- CsBa$_{2}$PuO$_{5}$ [Immm]: r2SCAN electron effective mass along the c axis 16 mₑ, electron effective mass along b 21 mₑ, conduction-band effective mass along a 34 mₑ
- TlCdFe$_{2}$Cl$_{8}$ [P1]: r²SCAN+U+rVV10 m$_{e}$* at 7° from the (010) plane normal 7.4 mₑ, electron effective mass in a direction tilted 4 degrees from the a axis 15 mₑ